According to HSE06, KPdTl (space group P21/m) has a computed band gap of 0.0 eV.
According to HSE06+BSE, GeF4 (space group C2/c) has a binding energy of the lowest direct exciton of 3.938 eV, an energy of the lowest bright exciton of 5.085 eV and a refractive index at 589 nm with excitons of 1.430.